Simulation summary

Within DFT-r2SCAN, the F–C complex (F_i–C_i) in 4H-silicon carbide (space group P63mc) (remark: the host may rearrange around C_i–F_i(+3)) is found to have an E_b (isolated defects minus complex) for (C_i-F_i) (q = +3) from C_i (q = +2) + F_i (q = +1) of 1.50 eV. Within DFT-HSE06, the Ca–Ca complex (Ca_Ga–Ca_Ga) in wurtzite gallium nitride (space group P63mc) is found to have an E_b (isolated defects minus complex) for Fermi level in the middle of the gap of -0.57 eV, an E_b (isolated defects minus complex) for Fermi level at the conduction band minimum of -0.57 eV and an E_b (isolated defects minus complex) for neutral pair from neutral constituents of 0.17 eV. The Y–Ca complex (Y_Zr–Ca_Zr) in monoclinic zirconia (space group P21/c) was studied in DFT-HSE06 (remark: the host may rearrange around Ca_Zr–Y_Zr(0); the host may rearrange around Ca_Zr(0)), where its E_b (isolated defects minus complex) for (Ca_Zr-Y_Zr) (q = 0) from Ca_Zr (q = 0) + Y_Zr (q = 0) equals 0.82 eV. The Ta–La complex (Ta_Hf–La_Zr) in HfZrO4 (HZO) (space group Pc) (ordered mixed crystal) was studied in DFT-HSE06 (remark: some electrons of La_Zr–Ta_Hf(-4) may be the host's own; some electrons of Ta_Hf(-4) may be the host's own), where its E_b (isolated defects minus complex) for Fermi level at the conduction band minimum equals -0.04 eV. The O–Ti complex (O_i–Ti_Ga) in monoclinic gallium oxide was studied in PBE0, where its E_b (isolated defects minus complex) for (Ti_Ga-O_i) (q = +2) from Ti_Ga (q = +1) + O_i (q = +1) equals -0.50 eV, its E_b (isolated defects minus complex) for (Ti_Ga-O_i) (q = +1) from Ti_Ga (q = +1) + O_i (q = 0) equals 0.24 eV and its E_b (isolated defects minus complex) for (Ti_Ga-O_i) (q = -1) from Ti_Ga (q = +1) + O_i (q = -2) equals 1.95 eV. Within DFT-HSE06, the Y–C complex (Y_Al–C_Al) in corundum (alumina) (remark: C_Al–Y_Al(-4) has rearranged away from the named sites; the host may rearrange around C_Al–Y_Al(-4); the host may rearrange around C_Al(-3)) is found to have an E_b (isolated defects minus complex) for (C_Al-Y_Al) (q = -4) from C_Al (q = -3) + Y_Al (q = 0) + e⁻ of 2.58 eV. Interstitial H next to interstitial O in HfO2 (space group Pca21) was studied in DFT-r2SCAN, where its E_b (isolated defects minus complex) for (H_i-O_i) (q = +1) from H_i (q = +1) + O_i (q = 0) equals 0.06 eV, its E_b (isolated defects minus complex) for (H_i-O_i) (q = -1) from H_i (q = +1) + O_i (q = -2) equals 0.81 eV and its E_b (isolated defects minus complex) for (H_i-O_i) (q = -3) from H_i (q = -1) + O_i (q = -2) equals 0.40 eV.